Simulation summary

Crystal	Theory	Interface energy per unit area [J/m²]
NiZn in contact with Ge(100)	r²SCAN	0.82
Nb₂AlC in contact with InGaAs₂(001)	r²SCAN	0.65
TaSi₂ in contact with CdZnTe₂(110)	r²SCAN	1.56
ScPd on GaN(10-10)	r²SCAN	-0.50
PdZn in contact with F-terminated diamond(110)	r²SCAN	-3.16
PtAl₂ in contact with In₂AsP(001)	r²SCAN	0.89
NbSi₂ in contact with β-Ga₂O₃(001)	r²SCAN	1.39
Zn in contact with Ga₂AsP(110)	r²SCAN	0.76
ErAs in contact with CdZnTe₂(001)	r²SCAN	0.34
Cu in contact with CdZnTe₂(001)	r²SCAN	1.02
Mg on diamond(110)	r²SCAN	3.68
Cr in contact with CdZnTe₂(110)	r²SCAN	2.01
RuB₂ in contact with β-Ga₂O₃(001)	r²SCAN	1.17
TiAl on GaAs(001)	r²SCAN	0.581
Pd₃Sn in contact with AlGaSb₂(001)	r²SCAN	0.08
Nb3Pb on Ge(110)	r²SCAN	0.53